Q: What does DFT (r2SCAN) give for YCuAl3 (space group Pnma)?
A: The g(EF) is 0.27 per eV per atom.

Q: What does r2SCAN+rVV10 give for ordered Sn2Se0.5S2.5 (space group C2/m)?
A: The elastic tensor component C11 is 91.4 GPa, the elastic tensor component C12 is 22.2 GPa, the elastic tensor component C13 is 13.5 GPa, the elastic tensor component C22 is 92.9 GPa, the elastic tensor component C23 is 35.1 GPa and the elastic tensor component C33 is 41.9 GPa.

Task: estimate the r2SCAN+U and HSE06 result for CrHfNbO6 (space group P4_2nm).
Answer: high-frequency dielectric constant ε∞ 4.94, ionic dielectric constant 22.9, RI 2.22, birefringence magnitude 0.137, normal-incidence reflectance below the band gap 0.144 and high-frequency polarizability α∞ 14.0 Å³ per formula unit

Task: estimate the DFT (r2SCAN) result for Mn2Si (space group I4/mmm).
Answer: g(EF) 0.30 per eV per atom